PdAu4In2 (Cmmm) was studied in r²SCAN, where its volume of the unit cell (Z = 2) equals 270.5 Å³. Th2Co12Ni5 (R-3m, no. 166) was studied in r²SCAN, where its unit cell volume (hexagonal axes, Z = 3) equals 742.7 Å³. Within PET-OMat-S (machine-learned potential), CsMgBr3 (P63/mmc) is found to have a cell volume (Z = 2) of 351.3 Å³. Cu2O(SO4) (C2/m) was studied in HSE, where its volume of the unit cell (Z = 4) equals 390.4 Å³. Within HSE, BaSrPdAg3Ga4 (I2_12_12_1, no. 24) is found to have a cell volume (40 atoms) of 908.1 Å³ and a volume per atom of 22.70 Å³. Within r2SCAN+rVV10, antimony thiophosphate (C222_1, no. 20) is found to have a unit cell volume (Z = 4) of 613.9 Å³. half-Heusler lithium zinc nitride was studied in DFT-LDA, where its unit cell volume (Z = 4) equals 110.7 Å³ and its volume per atom equals 9.225 Å³. Within PET-OMAD-S (machine-learned potential), WAl (Pm-3m, no. 221) is found to have a cell volume V of 29.90 Å³ and a number of formula units Z of 1. Within MS1, AlB2-type tantalum diboride (P6/mmm, no. 191) is found to have a cell volume of 27.22 Å³, a number of atoms in the cell of 3 and a volume per atom of 9.072 Å³. InAl3B2P6 (P3m1) was studied in GGA-PBEsol, where its unit cell volume equals 216.5 Å³ and its number of formula units Z equals 1. tetragonal AgI (P4/nmm) was studied in r2SCAN+D3(BJ), where its volume of the conventional unit cell equals 124.9 Å³ and its number of atoms in the cell equals 4. Ti5TaN6 (P6_3/mmc, no. 194) was studied in r²SCAN, where its volume of the unit cell (Z = 2) equals 232.1 Å³. Within r²SCAN, ZrCo6Ge6 (P6/mmm) is found to have a volume of the conventional unit cell (13 atoms) of 167.8 Å³. Within HSE, Cs2WO4 (Pnma) is found to have a cell volume (Z = 4) of 686.3 Å³. Within r²SCAN, HfTa2W3N3 (Pmmn) is found to have a unit cell volume of 227.9 Å³, a number of formula units Z of 2 and a volume per atom of 12.66 Å³. Within PET-OMat-S (machine-learned potential), CeIr2Si2 (I4/mmm, no. 139) is found to have a unit-cell volume of 170.5 Å³ and a number of atoms in the cell of 10. Within r²SCAN, sodium tantalate (Amm2, no. 38) is found to have a unit-cell volume of 123.3 Å³, a number of atoms in the cell of 10 and a volume per atom of 12.33 Å³. SrLuAgTe3 (Cmcm) was studied in r²SCAN, where its conventional cell volume equals 732.0 Å³ and its number of atoms in the cell equals 24. KRhF4 (Cmcm, no. 63) was studied in r²SCAN, where its unit cell volume (Z = 4) equals 375.6 Å³. PtIrSi (P4/nmm) was studied in HISS+SOC, where its conventional cell volume (Z = 2) equals 87.50 Å³. Nb2AlC MAX phase (P63/mmc) was studied in PET-MAD-S 1.6 (machine-learned potential), where its volume of the conventional unit cell equals 116.3 Å³ and its number of atoms in the cell equals 8. Within r²SCAN, Nb5Ge (Cmmm, no. 65) is found to have a conventional cell volume (Z = 2) of 209.6 Å³. Within SevenNet-l3i5 (machine-learned potential), RuCoAl2 (Fm-3m, no. 225) is found to have a unit cell volume of 202.6 Å³, a number of atoms in the cell of 16 and a volume per atom of 12.66 Å³. PtPdCo2Si2Ge2 (Pm, no. 6) was studied in GGA-PBE, where its cell volume V equals 113.5 Å³ and its number of atoms in the cell equals 8. ScPdAs (F-43m) was studied in mBEEF, where its volume of the unit cell equals 225.4 Å³ and its number of formula units Z equals 4. rock-salt tin telluride was studied in GGA-PBEsol, where its unit cell volume equals 248.9 Å³ and its number of atoms in the cell equals 8. Within r²SCAN, LiCo6Ge6 (P6/mmm, no. 191) is found to have a cell volume V of 165.5 Å³ and a number of formula units Z of 1. Within PET-OMAD-S (machine-learned potential), BaIn2 (P6/mmm, no. 191) is found to have a conventional cell volume of 99.20 Å³ and a number of atoms in the cell of 3. Ba7CaZr8O24 (Pm-3m, no. 221) was studied in GGA-PBE, where its unit cell volume (40 atoms) equals 600.9 Å³. Within GGA-PBEsol, Cr3Co (Pmmm, no. 47) is found to have a unit cell volume of 43.86 Å³ and a number of formula units Z of 1. Within r²SCAN, Cd3HgS4 (P-43m, no. 215) is found to have a unit-cell volume of 205.0 Å³ and a number of formula units Z of 1. LiAgPtSn (F-43m, no. 216) was studied in PET-OMAD-S (machine-learned potential), where its volume of the unit cell equals 261.5 Å³ and its number of formula units Z equals 4.